Calculated properties

Within r²SCAN+rVV10, a film of CuScS₂(112̄0) on CuRhO₂(011̄2) is found to have a work of separation of 1.37 J/m², a shortest distance across of 2.00 Å and an interface dipole of 0.07 eV.
Bi₄Zn₂Sr₃ [C2/m] was studied in r²SCAN+rVV10, where its resistivity times mean free path along worst axis equals 134 ×10⁻¹⁶ Ω m².